DFT results

| Formula | Space group | Theory | Result |
|---|---|---|---|
| LaCu4Si2 | P2/m, #10 | PET-OMAD-S (machine-learned potential) | unit cell volume (7 atoms) 105.4 Å³; volume per atom 15.06 Å³ |
| ZnAu2O4 | C2/m | r2SCAN | unit cell volume 346.4 Å³; number of formula units Z 4 |
| Pb4Ta2O9 | P6_3/m, #176 | r2SCANh+SOC | unit cell volume 482.2 Å³; number of atoms in the cell 30 |
| ordered PbZr0.5Ti0.5O3 | P4/mmm, #123 | r2SCAN | unit cell volume 132.7 Å³; number of atoms in the cell 10 |
| VNb5Sn2 | P-4m2, #115 | r2SCAN | unit cell volume (Z = 1) 144.9 Å³ |
| Ra2PbO4 | Pnma, #62 | r2SCAN | unit cell volume 586.6 Å³; number of formula units Z 4 |
| FeCo2AlC | P4/mmm | PBEsol | unit cell volume 49.96 Å³; number of atoms in the cell 5 |
| TlInIBr | P4mm, #99 | MACE-MPA-0 (machine-learned potential) | unit cell volume (4 atoms) 148.2 Å³ |
| MnNi6Zn | Fm-3m, #225 | r2SCAN | unit cell volume 354.6 Å³; number of atoms in the cell 32; volume per atom 11.08 Å³ |
| LuTiSO6 | P312, #149 | MACE-MPA-0 (machine-learned potential) | unit cell volume 97.10 Å³; number of atoms in the cell 9 |
| SnGeSi2C4 | Pm | PBEsol | unit cell volume (8 atoms) 96.51 Å³; volume per atom 12.06 Å³ |
| Zr2TiSe6 | C2/m, #12 | rev-vdW-DF2 | unit cell volume (Z = 2) 431.2 Å³ |
| SnZnS2 | P4/mmm, #123 | LDA | unit cell volume 70.92 Å³; number of atoms in the cell 4; volume per atom 17.73 Å³ |
| InAlP2 | I-42d, #122 | PBEsol | unit cell volume 363.5 Å³; number of formula units Z 4 |
| B2 MgAg | Pm-3m | r2SCAN | unit cell volume 36.08 Å³; number of atoms in the cell 2 |
| FrInTe2 | P6_3/mmc, #194 | SCAN | unit cell volume 309.0 Å³; number of formula units Z 2 |